At the MACE-MPA-0 (machine-learned potential) level, HgTa₂O₆ (P4₂/mnm) shows a volume of the conventional unit cell of 237.3 Å³ and a number of formula units Z of 2. According to r²SCAN+rVV10, Ni₂MnS₆ (C2/m) has a unit cell volume (Z = 2) of 317.0 Å³ and a volume per atom of 17.61 Å³. According to PET-OMAD-S (machine-learned potential), WRe (Pm-3m) has a volume of the conventional unit cell (2 atoms) of 30.32 Å³. At the DFT (PBEsol) level, TeO₃ (R-3c) shows a cell volume (hexagonal axes, Z = 6) of 280.3 Å³. At the PET-OMAD-S (machine-learned potential) level, Ir₂Sb₂SeS (P2₁) shows a cell volume of 227.8 Å³, a number of formula units Z of 2 and a volume per atom of 18.98 Å³. According to DFT (PBE), CaAlB3 (Pnma) has a unit-cell volume (Z = 4) of 256.0 Å³. According to DFT (PBEsol), spinel CuCr₂Se₄ has a unit cell volume of 1070 Å³, a number of atoms in the cell of 56 and a volume per atom of 19.11 Å³. According to DFT (PBE), HfMoTi2O8 (P422) has a unit cell volume (Z = 1) of 123.5 Å³ and a volume per atom of 10.29 Å³. At the r²SCAN+D3(BJ) level, Ta4AuSiC2 (P-6m2) shows a conventional cell volume of 112.8 Å³ and a number of formula units Z of 1. At the MEAM (force field) level, A15 Cr shows a volume of the conventional unit cell of 100.0 Å³, a number of atoms in the cell of 8 and a volume per atom of 12.50 Å³. At the WC level, Mg₅Cd₃Te₈ (P222) shows a volume of the conventional unit cell of 537.5 Å³, a number of formula units Z of 1 and a volume per atom of 33.59 Å³. According to r²SCAN+rVV10, Sc₂SnSe₄ (Pnma) has a conventional cell volume of 677.9 Å³ and a number of atoms in the cell of 28. According to r²SCAN+rVV10, LiVP₂Se₆ (C2) has a cell volume (20 atoms) of 455.2 Å³ and a volume per atom of 22.76 Å³. According to r²SCAN+U, forsterite (Mg₂SiO₄) (Pnma) has a unit cell volume (28 atoms) of 289.2 Å³. According to SevenNet-0 (machine-learned potential), RuAg₃Cu₄ (P2/m) has a unit cell volume (8 atoms) of 117.4 Å³ and a volume per atom of 14.68 Å³. According to r²SCAN+rVV10, MgPdTe (F-43m) has a unit-cell volume of 254.3 Å³ and a number of atoms in the cell of 12. According to DFT (r2SCAN), TaMoSe₄ (P-6m2) has a unit-cell volume (Z = 1) of 135.8 Å³ and a volume per atom of 22.63 Å³. According to DFT (r2SCAN), delta-TiH2 (Fm-3m) has a cell volume of 85.92 Å³ and a number of atoms in the cell of 12. At the mBEEF level, delafossite CuGaO₂ shows a unit cell volume (hexagonal axes, Z = 3) of 133.2 Å³ and a volume per atom of 11.10 Å³. At the SevenNet-l3i5 (machine-learned potential) level, YSeO (Cmce) shows a unit cell volume (24 atoms) of 442.5 Å³. At the DFT (LDA) level, CaScLi2Ga2 (P-3m1) shows a cell volume V (Z = 1) of 116.2 Å³. According to DFT (r2SCAN), LaZnBiSb (P4/nmm) has a volume of the unit cell of 219.7 Å³, a number of formula units Z of 2 and a volume per atom of 27.46 Å³. At the DFT (r2SCAN) level, Zr₄MoIn₃ (P4/mmm) shows a volume of the conventional unit cell (8 atoms) of 171.4 Å³. At the MACE-MPA-0 (machine-learned potential) level, FeIr₄Zn (P4/mmm) (remark: not the ground state) shows a volume of the conventional unit cell (Z = 1) of 84.43 Å³.